[DFT (r2SCAN)] Ba4AgGe3 (Pmm2, #25): magnetic moment = 0.78 μB/formula unit
[HISS] CrPt5 (P4/mmm, #123) (remark: another spin order may be lower): magnetic moment = 1.63 μB/formula unit